* LaYRu2Zn (Cm): r2SCAN lattice constant a 9.421 Å, lattice constant b 5.695 Å, lattice constant c 4.334 Å